First-principles data

Formula; Symmetry; System; expt.; Method; Remark; Surface electron affinity χ [eV]
Nb2VO6; No. 136; (001) surface plane, terminated by half a layer of VO2 over NbO2, from the bulk band edges; -; r²SCAN; -; 3.30
BiS2; No. 4; (100) surface plane, terminated by S over S and BiS, from the bulk band edges; -; r2SCAN+rVV10; -; 4.60
Ti3V2O9; No. 15; (20-1) surface plane, terminated by O over Ti, O, O, O, Ti, O, V2O, O, Ti, O, O, O, Ti, O, O and O, from the bulk band edges; -; r2SCAN+U; -; 4.39
BeSiAsP; No. 24; (011) surface plane, terminated by half a layer of As over Be, from the bulk band edges; -; r²SCAN; -; 3.83
α-PbO2-type SnO2; -; (110) surface plane, 11.0 Å film; SnO2 (P42/mnm): surface electron affinity = 4.8 eV; HSE; -; 5.43
InGa2As2Sb; No. 44; (100) surface plane, 8.4 Å film; -; HLE17; -; 4.67
ScCrN2; No. 166; (10-14) surface plane, terminated by ScCrN2 over ScCrN2, from the bulk band edges; -; r²SCAN; -; 2.31
Na3SbO3; No. 217; (110) surface plane, terminated by 2 Na over 2 O, from the bulk band edges; -; r²SCAN; -; 0.62
T′-Nd2CuO4; I4/mmm; (103) surface, ending in half a plane of O over O and Nd, from the bulk band edges; -; r²SCAN; 4f levels left out; 5.25
CaGa2S4; No. 70; (010) surface plane, terminated by S over 2 Ca, from the bulk band edges; -; r²SCAN; -; 2.62
SrAg2GeF8; No. 10; (001) surface plane, terminated by 3 F over SrGe, from the bulk band edges; -; r²SCAN; -; 4.19
Ba2La2Co4O11; Pmmm; (011) surface, ending in half a plane of O over O, from the bulk band edges; -; HSE; -; 3.89
SrGa2As2; P2/m; (001) surface, ending in Ga over As and Sr, from the bulk band edges; -; HSE; -; 2.68
half-Heusler YAuSn; -; (311) surface plane, terminated by half a layer of Au over Sn, from the bulk band edges; -; HSE; -; 3.72
InGaAl2O6; No. 15; (100) surface plane, 8.0 Å film; -; rMS-RPBEl; -; 4.62
Cu2CdGeTeSe3; No. 8; (20-1) surface plane, terminated by Te over 2 Cu, from the bulk band edges; -; r2SCAN+rVV10; -; 5.26
ordered In0.5Al0.5Sb; No. 160; (11-20) surface plane, 9.0 Å film; -; r²SCAN; -; 3.90
Cs2InBiI6; No. 148; (10-10) surface plane, 7.7 Å film; -; HSE; -; 3.69
Co3InSnS2; No. 166; (0001) surface plane, terminated by half a layer of In over S, from the bulk band edges; -; r²SCAN; -; 4.45
ordered Sn0.5Ge0.5Se; No. 26; (110) surface plane, terminated by Se over Se and SnGe, from the bulk band edges; -; r2SCAN+rVV10; -; 4.29
BaCo2(AsO4)2; No. 148; (01-15) surface plane, terminated by O over O, from the bulk band edges; -; HSE; -; 3.68
Ba5SiO4Br6; No. 15; (12-1) surface plane, terminated by Si over BaOBr2, from the bulk band edges; -; r2SCAN+rVV10; -; 0.66
NaAlF4; Cmcm; (001) surface, ending in half a plane of F over NaAlF, from the bulk band edges; -; r²SCAN; -; 2.06
C7H12Li2O11S; P-1; (100) surface, ending in half a plane of H over half a plane of H4O4, H, HO, 2 C, half a plane of H and O, from the bulk band edges; -; HSE; -; 2.55